Calculated properties

Calculations on the thallium platinum oxide TlPt₃O₄ (#225) with HSE06 yield a calculated band gap of 2.39 eV.